Simulation summary

formula; space group; case; method; remark; result
bcc Mo (111) deposited on fluorite CaF2 (111); -; -; r2SCAN+rVV10; -; "minimum interfacial distance 2.29 Å; interfacial dipole 1.12 eV"
Li2CdSn; F-43m, cubic; -; DFT (r2SCAN); -; "colour parameter L* 78; a* 0.00; CIELAB b* -6; chroma (C*_ab) 6"
C7H12O2; P2_1, monoclinic; -; hybrid DFT (HSE06); -; theoretical VBM–CBM gap 6.7 eV
SrAgAs; P6_3/mmc, hexagonal; electrons; HSE06+SOC; -; "Seebeck coefficient at 600 K and a carrier concentration of 1e+18 cm⁻³ -236 uV/K; Seebeck coefficient at 600 K and a carrier concentration of 1e+19 cm⁻³ -105 uV/K; Seebeck coefficient at 600 K and a carrier concentration of 1e+20 cm⁻³ -113 uV/K"
CdAlPSe; R3m, rhombohedral; -; DFT-PBEsol; -; V/N 24 A^3/atom
Ba2CaPtO6; Fm-3m; -; DFT (r2SCAN); -; "relative change in magnetic moment per unit volumetric strain, (dM/M)/(dV/V) 0.05; bulk modulus of elasticity 120 GPa"
fcc Cu (100) deposited on cubic RbF (100); -; -; r2SCAN+rVV10; -; "minimum interfacial distance 2.19 Å; interfacial dipole 2.48 eV"
Ni6IrCu2; C2/m, monoclinic; -; DFT (r2SCAN); -; "Ni 3d partial density of states at the Fermi level per eV per Ni atom 1.27; Ir 5d partial density of states at the Fermi level per eV per Ir atom 0.90; Cu 3d partial density of states at the Fermi level per eV per Cu atom 0.25"
CuZnCl4; P-1; -; r2SCAN+rVV10; -; formation energy per atom -1.1 eV/atom
Sc2WB6; P6/mmm, hexagonal; -; DFT (r2SCAN); -; formation energy per atom -0.8 eV/atom
KCa2NpO6; R3; -; hybrid DFT (HSE06); -; "theoretical direct gap E_g^dir 3.25 eV; theoretical E_gap with SO coupling 2.90 eV; theoretical lowest direct bandgap including spin-orbit interaction 2.90 eV"
La2PdPt; Amm2; -; DFT (r2SCAN); -; "dip position in the reflection spectrum 510 nm; R at the reflectance dip 40 %"
Ti6ZnSn; P-6m2; -; DFT (r2SCAN); -; "EFG tensor eigenvalue V_zz for Zn 1.24 ×10²¹ V/m²; asymmetry parameter η of the Zn EFG tensor 0.00; magnitude of the Zn quadrupole coupling constant 3.66 MHz; highest NQR transition frequency for Zn 1.10 MHz; EFG tensor eigenvalue V_zz for Sn 0.80 ×10²¹ V/m²; asymmetry parameter η of the Sn EFG tensor 0.00"
Cs2Te3(100); Immm, orthorhombic; 8.8 Å film; LAK; doubtful: it includes the strain energy of another functional's geometry; E_surf 0.1 J m⁻²
La3Pd4Al7; C2/m, monoclinic; -; r2SCAN+rVV10; -; magnetic moment 0.0 μ_B/atom
NaGd(SO4)2·H2O; P3_221, trigonal; -; DFT (r2SCAN); -; "band gap pressure coefficient 89.7 meV/GPa; theoretical hydrostatic deformation potential of the gap (dE_g/dlnV) -5.45 eV; theoretical dE_g^dir/d ln V -5.59 eV; relative change in magnetic moment per unit volumetric strain, (dM/M)/(dV/V) 0.00; bulk modulus of elasticity 60.8 GPa"
Tl3Tb2YS6; C2/m, monoclinic; -; r2SCAN+rVV10; -; V/N 26 A^3/atom
YCu2Ge2; I4/mmm, tetragonal; -; DFT (r2SCAN); -; "mean net atomic charge of Y from Bader analysis 1.71 e; mean net atomic charge of Cu from Bader analysis -0.16 e; mean net atomic charge of Ge from Bader analysis -0.69 e"
TbNiGe3; Cmmm; -; DFT (r2SCAN); -; "absorption cross section per particle volume (C_abs/V) for a small sphere immersed in water, 400 to 700 nm 14 μm²/μm³; absorption cross section per particle volume (C_abs/V) for a small sphere immersed in water, 700 to 1350 nm 4.3 μm²/μm³"
Sc4Nb2In3N3; C2/c, monoclinic; -; DFT (r2SCAN); -; "Sc 3d partial density of states at the Fermi level per eV per Sc atom 0.29; Nb 4d partial density of states at the Fermi level per eV per Nb atom 0.47; In 5s partial density of states at the Fermi level per eV per In atom 0.028; In 5p partial density of states at the Fermi level per eV per In atom 0.14; N 2p partial density of states at the Fermi level per eV per N atom 0.034"
Sr2NiGa; R3m, rhombohedral; -; r2SCAN+rVV10; -; "optical reflectivity R at 450 nm 52 %; optical reflectivity R at 550 nm 60 %; optical reflectivity R at 633 nm 60 %; optical reflectivity R at 650 nm 61 %"
amorphous Hf71Al22Ti7 oxide; -; -; r2SCAN with HSE06's shift; a learned potential made the glass; "theoretical Tauc band gap 4.571 eV; n (λ = 633 nm) 2.035"
ScIn(BO3)2; R-3, rhombohedral; -; DFT (r2SCAN); -; "1D u_rms(Sc) at 298 K 0.065 Å; 1D u_rms(In) at 298 K 0.063 Å; 1D u_rms(B) at 298 K 0.068 Å; 1D u_rms(O) at 298 K 0.076 Å"
Sc4PtAl3; P4/mmm; -; DFT (r2SCAN); -; "Sc 3d partial density of states at the Fermi level per eV per Sc atom 0.46; Pt 5d partial density of states at the Fermi level per eV per Pt atom 0.21; Al 3p partial density of states at the Fermi level per eV per Al atom 0.13"
Cu4Ga3AlTe8; P-4, tetragonal; -; r2SCAN+rVV10; -; incompressibility 58 GPa
Sc12Ni6Al; Im-3, cubic; -; DFT (r2SCAN); -; electronic DOS at the Fermi energy 0.91 per eV per atom
C16H12O10; P-1, triclinic; -; r2SCAN+rVV10 shifted to the HSE06 gap; -; "index of refraction at 25° to the a-axis for a wavelength of 589 nm 1.58; n (λ = 589 nm, E at 24° to b) 1.93; RI at 589 nm (13° from the c axis) 2.00"
RhPd6Zn5; Cmmm; -; DFT (r2SCAN); -; "absorption cross section per particle volume (C_abs/V) for a small sphere immersed in water, 400 to 700 nm 18 μm²/μm³; absorption cross section per particle volume (C_abs/V) for a small sphere immersed in water, 700 to 1350 nm 3.9 μm²/μm³"
La3GaO6; Cmc2_1, orthorhombic; -; derived from first-order quasi-harmonic phonons in HSE06 (with r2SCAN's k-mesh correction); -; thermoelastic relaxation strength Δ_TE (HSE06, T = 300 K) 14.58 parts per thousand
Ru5CuAl6; C2/m, monoclinic; Si-on-Al substitution (next to 6 Al, 2 Cu and 6 Ru), 1 in 12; HSEsol; -; DOS near E_F (about ±0.4 eV) 0.235 states/eV per atom
InAl5As5Sb; Cm, monoclinic; -; PBEsol+D3; -; theoretical VBM–CBM gap 1.1 eV
Na4SiGeO6; Cm; 1 + 1 superlattice; SOGGA; -; "hole effective mass (harmonic mean over directions) 3.656 m_0; Voigt–Reuss–Hill shear modulus 31.14 GPa; E_VRH 79.79 GPa; highest zone-center phonon frequency of the computed cell 990.2 cm-1; Voigt-Reuss-Hill Poisson ratio ν_VRH 0.281; aggregate compressional wave velocity V_P 5.851 km/s"